Simulation summary

compound & space group & theory & remark & result \\
\hline
Pt$_6$AuMn & #225 & PET-OMat-S (machine-learned potential) & not the ground state & cell volume V (32 atoms) 502.2 Å³ \\
Hf$_4$NbC$_5$ & #87 & DFT (PBEsol) & - & cell volume V 238.9 Å³; number of atoms in the cell 20; volume per atom 11.94 Å³ \\
Ca$_2$Pt$_3$O$_8$ & #166 & DFT (PBE) & - & cell volume V (hexagonal axes, Z = 3) 529.4 Å³ \\
Hf$_9$Ta$_3$Re$_2$ & #194 & DFT (PBEsol) & - & cell volume V 562.8 Å³; number of atoms in the cell 28 \\
PbNbP$_2$O$_8$ & #12 & DFT (PBEsol) & - & cell volume V (24 atoms) 330.4 Å³ \\
Zn$_2$Si$_2$SbAs$_3$ & #5 & hybrid DFT (HSE06) & - & cell volume V 368.8 Å³; number of formula units Z 2 \\
MnVSiO5 & Cc & r2SCAN+U & - & cell volume V 367.0 Å³; number of atoms in the cell 32 \\
Sc2LuAlO6 & P-6m2 & DFT (PBEsol) & - & cell volume V 119.0 Å³; number of formula units Z 1 \\